{"compound": "Mg₄ZnSe₅", "space_group": "I4̄, No. 82", "system": "temperature: 600, bands: hse06, carriers: electrons, doping: 19", "method": "AMSET without the carriers' screening of phonons (r2SCAN's bands fitted to HSE06's, with spin-orbit coupling)", "n-type Seebeck coefficient S (10¹⁹ cm⁻³, 600 K, AMSET) [μV K⁻¹]": -190, "(S²σ)_max (n-type, T = 600 K, AMSET) [μW/(cm K²)]": 3.2, "maximum n-type power factor along the best axis at 600 K (AMSET) [μW/(cm K²)]": 3.2, "ratio of the maximum n-type power factor along the best axis to the worst-axis power factor at the same carrier concentration (AMSET, 600 K)": 1.0, "peak n-type ZT at 600 K with an assumed lattice thermal conductivity": 0.17}
{"compound": "Bi₂SnTe₄", "space_group": "R3̄m, No. 166", "method": "AMSET without the carriers' screening of phonons (r2SCAN's bands fitted to HSE06's, with spin-orbit coupling)", "n-type Seebeck coefficient S (10¹⁹ cm⁻³, 600 K, AMSET) [μV K⁻¹]": 15, "inverse electron lifetime due to polar phonons in the impurity-free crystal at 600 K [per ps]": 73.3, "relative contribution of polar optical phonons to electron scattering in the pure crystal at 600 K [%]": 88, "electrical conductivity σ calculated with AMSET for 10¹⁹ cm⁻³ electron doping at 600 K [S/cm]": 399}